DFT-r2SCAN predicts that Pd₄AgBi (No. 12) has a resistivity times mean free path along worst axis of 17.1 ×10⁻¹⁶ Ω m².